Calculated properties

Sc3P2 [Pnma] was studied in r²SCAN, where its phonon energy at which the cumulative resistivity at 77 K reaches 50% of its total equals 20 meV.